At the r2SCAN level, Y3ZnSi2 (Pnma) shows an Y 4d PDOS at EF (states/eV/Y atom) of 0.68, a Zn 3d PDOS at EF (states/eV/Zn atom) of 0.015 and a Si 3p PDOS at EF (states/eV/Si atom) of 0.13.

According to r2SCAN, Ba5RhAu2 (C2/c) has a Ba 5d PDOS at EF (states/eV/Ba atom) of 0.74, a Rh 4d PDOS at EF (states/eV/Rh atom) of 0.15 and an Au 5d PDOS at EF (states/eV/Au atom) of 0.029.

According to r2SCAN+rVV10, BiInS2 (P21/m) has a Bi 6s PDOS at EF (states/eV/Bi atom) of 0.00, a Bi 6p PDOS at EF (states/eV/Bi atom) of 0.033, an In 5s PDOS at EF (states/eV/In atom) of 0.00, an In 5p PDOS at EF (states/eV/In atom) of 0.00 and a S 3p PDOS at EF (states/eV/S atom) of 0.003.

At the r2SCAN+rVV10 level, La6As3TeSe2 (C2/m) shows a Se 4p PDOS at EF (states/eV/Se atom) of 0.061.